DFT results

## hcp Rh
PET-OMat-S (machine-learned potential) results
cell volume V (2 atoms): 28.26 Å³

## monoclinic LiAsSe₂ (space group C2/m)
PET-OMAD-S (machine-learned potential) results
cell volume V (Z = 4): 331.5 Å³

## PtTa4C4Sn (space group P3m1)
r2SCAN results
cell volume V (10 atoms): 158.5 Å³

## monoclinic W₃Mo₄ intermetallic (space group C2/m)
PBE results
cell volume V (Z = 2): 222.8 Å³